Q: What does DFT-PBEsol give for Ag2HgSnTe4 (#38)?
A: The conventional cell volume (Z = 2) is 527.7 Å³.

Q: What does r²SCAN-L give for ZnIn2SiN4 (#121)?
A: The conventional cell volume is 205.8 Å³, the number of formula units Z is 2 and the volume per atom is 12.86 Å³.

Q: What does r²SCAN-L give for Ti3Ru (#225) (remark: doubtful: the cells may be in different spin or electronic states, so their differences needn't come from the stated change)?
A: The volume of the unit cell is 248.6 Å³, the number of formula units Z is 4 and the volume per atom is 15.54 Å³.

Q: What does DFT (LDA) give for CsRbCuInCl6 (#216)?
A: The conventional cell volume (40 atoms) is 967.2 Å³ and the volume per atom is 24.18 Å³.

Q: What does DFT-r2SCAN give for BaAl2HfO6 (#2)?
A: The unit cell volume (20 atoms) is 280.2 Å³ and the volume per atom is 14.01 Å³.

Q: What does DFT-r2SCAN give for Y5CN4 (#166)?
A: The unit-cell volume (hexagonal axes, Z = 3) is 451.5 Å³ and the volume per atom is 15.05 Å³.

Task: estimate the SevenNet-0 (machine-learned potential) result for AgSeO2F (#11).
Answer: cell volume V (10 atoms) 175.1 Å³

Task: estimate the N12 result for HfZr4C4O (#139).
Answer: unit cell volume 245.4 Å³, number of formula units Z 2 and volume per atom 12.27 Å³

Task: estimate the r²SCAN+rVV10 result for Ca3SnSe4 (Pm-3m).
Answer: cell volume (Z = 1) 208.6 Å³

Task: estimate the MACE-MPA-0 (machine-learned potential) result for Al4Ga3As7 (R3m).
Answer: unit cell volume (hexagonal axes, 42 atoms) 986.1 Å³ and volume per atom 23.48 Å³

Q: What does DFT-r2SCAN give for KSc2W6Si6N18 (#12)?
A: The unit cell volume (Z = 2) is 816.4 Å³.

Task: estimate the DFT-r2SCAN result for LaBN (#63).
Answer: volume of the conventional unit cell (Z = 4) 172.7 Å³

Q: What does PET-OMat-S (machine-learned potential) give for Ru2Co3Ni2 (#160)?
A: The unit-cell volume (hexagonal axes, 21 atoms) is 249.9 Å³.

Q: What does SevenNet-l3i5 (machine-learned potential) give for cubic tungstia?
A: The unit-cell volume is 57.62 Å³ and the number of atoms in the cell is 4.

Q: What does DFT-r2SCAN give for Li2S (Pnma)?
A: The unit cell volume (12 atoms) is 172.8 Å³ and the volume per atom is 14.40 Å³.

Task: estimate the DFT-r2SCAN result for YTaO4 (yttrium orthotantalate) (#31).
Answer: unit cell volume 152.0 Å³, number of formula units Z 2 and volume per atom 12.67 Å³

Task: estimate the DFT-PBE result for RuZrN2 (#187).
Answer: cell volume V 44.62 Å³, number of formula units Z 1 and volume per atom 11.16 Å³

Task: estimate the DFT (LDA) result for Sc2TcIn (Fm-3m).
Answer: cell volume V 288.3 Å³ and number of formula units Z 4

Q: What does DFT-PBEsol give for In4GaAlP6 (Cm)?
A: The unit-cell volume is 565.7 Å³ and the number of formula units Z is 2.

Task: estimate the DFT-r2SCAN result for Cs2PbSnGeTe4 (#8).
Answer: unit cell volume (Z = 2) 707.1 Å³

Q: What does PET-OMAD-S (machine-learned potential) give for PdCuZn4 (#12)?
A: The unit cell volume is 158.8 Å³ and the number of formula units Z is 2.

Q: What does MACE-MPA-0 (machine-learned potential) give for ordered Mg0.5Zn0.5O (#166)?
A: The volume of the unit cell (hexagonal axes) is 118.8 Å³, the number of atoms in the cell is 12 and the volume per atom is 9.900 Å³.

Q: What does PET-OMAD-S (machine-learned potential) give for Ru3Al (#223)?
A: The unit cell volume is 109.5 Å³ and the number of atoms in the cell is 8.

Task: estimate the SevenNet-l3i5 (machine-learned potential) result for LaAlO3 (lanthanum aluminium oxide) (#140).
Answer: volume of the unit cell (Z = 4) 222.7 Å³ and volume per atom 11.13 Å³